| Formula | Symmetry | Theory | Result |
|---|---|---|---|
| Ti3Rh | Immm | r2SCAN | number of 3d electrons per titanium atom in filled states 2.9; centroid of the occupied Ti 3d PDOS (EF = 0) -1.56 eV; number of 4d electrons per rhodium atom in filled states 8.3; centroid of the occupied Rh 4d PDOS (EF = 0) -3.45 eV |
| monoclinic Al2As2InSb | Cm, #8 | PBEsol | lowest zone-centre optic mode frequency (negative when imaginary) 57.65 cm^-1 |
| monoclinic AgCl4Co | P2/c, #13 | r2SCAN+U+rVV10 | principal EFG component Vzz at the Ag site -7.65 ×10²¹ V/m²; silver electric field gradient (EFG) asymmetry parameter 0.22; principal EFG component Vzz at the Co site 8.98 ×10²¹ V/m²; cobalt electric field gradient (EFG) asymmetry parameter 0.06; absolute value of eQV_zz/h at the cobalt nucleus 91.2 MHz; position of the highest-frequency peak in the cobalt NQR spectrum 19.5 MHz |
| orthorhombic BrCr2ISe2 | Pmm2, #25 | r2SCAN+rVV10 | mean atomic volume 25.5 A^3/atom |